Calculations on Zn$_4$AgSr$_2$Si$_3$ in #115 with r²SCAN yield a D(E$_F$) of 0.30 per eV per atom. With r²SCAN, we obtain for Nb$_2$ScMgN$_4$ in #10 a D(E$_F$) of 0.39 per eV per atom.